First-principles data

| Compound | Symmetry | Theory | Permittivity at 633 nm (ε1) | Permittivity at 633 nm (ε2) |
|---|---|---|---|---|
| Ca3YIn12 | P4/mmm | r2SCAN | -27 | 18 |